Computed values

compound  space group  theory  elastic Debye temperature θD [K]
Mg4La4BiP3O2  Amm2, orthorhombic  GGA-PBEsol  362.5
GaAl3As2P2  Pm, monoclinic  GGA-PBEsol  421.7
MgLa2Zn  Fm-3m  GGA-PBEsol  224.3
HfV2As  Cmcm, orthorhombic  PET-MAD-S 1.6 (machine-learned potential)  344.7
ScBi2Sb  Cmc2_1, orthorhombic  r²SCAN  173.3
AgGa4AlSe8  P-42m, tetragonal  GGA-PBEsol  226.2
Ga3AlSbAs3  Pmm2, orthorhombic  GFN1-xTB (tight binding)  267.0
Mg2Zn3SeTe4  R3m, rhombohedral  GGA-PBEsol  215.2
Al2NP  P3m1, trigonal  vdW-DF2  652.6
MgCdSe2  Amm2, orthorhombic  HSE06  176.5
MgCd3SeTe3  P3m1, trigonal  GGA-PBEsol  165.0
Ir2PtCu  P4/mmm, tetragonal  GGA-PBEsol  350.4
Au2Al2SSe3  C2, monoclinic  GGA-PBEsol  170.4